| formula | space group | method | result |
|---|---|---|---|
| AuSnSb | P4/nmm, #129 | optPBE-vdW | unit-cell volume 162.6 Å³; number of formula units Z 2 |
| YAlN2 | P3m1 | LDA | unit-cell volume (Z = 1) 55.26 Å³ |
| MgLaCu2 | Fm-3m, #225 | HISS | unit-cell volume (Z = 4) 337.5 Å³ |
| ordered W0.5Mo0.5 | Amm2, #38 | PBEsol | unit-cell volume (12 atoms) 186.1 Å³; volume per atom 15.51 Å³ |